First-principles data

Calculations on amorphous Si0.38Hf0.36La0.26O1.87 with r2SCAN+rVV10 (remark: a learned potential made the glass) yield a phonon heat capacity C_v(500 K) in the harmonic approximation of 0.437 J/g·K and a phonon heat capacity C_v(600 K) in the harmonic approximation of 0.455 J/g·K.
With r2SCAN+rVV10, we obtain for amorphous Ga0.24Ge0.34Se0.42 (remark: a learned potential made the glass) a phonon heat capacity C_v(100 K) in the harmonic approximation of 0.223 J/g·K, a phonon heat capacity C_v(150 K) in the harmonic approximation of 0.272 J/g·K, a phonon heat capacity C_v(200 K) in the harmonic approximation of 0.296 J/g·K, a phonon heat capacity C_v(250 K) in the harmonic approximation of 0.309 J/g·K, a phonon heat capacity C_v(300 K) in the harmonic approximation of 0.316 J/g·K and a phonon heat capacity C_v(400 K) in the harmonic approximation of 0.324 J/g·K.